Calculated properties

We ran derived from r²SCAN and from the RPA on formation and cohesion (on r²SCAN's orbitals) on YPt₃Ge (space group P4mm, tetragonal) and found that its random-phase approximation energy of formation relative to the DFT value is 0.052 eV atom⁻¹.

When Co₃Ga₂ (space group P4/mmm, tetragonal) is calculated with derived from r²SCAN and from the RPA on formation and cohesion (on r²SCAN's orbitals), the random-phase approximation energy of formation relative to the DFT value is -0.038 eV atom⁻¹.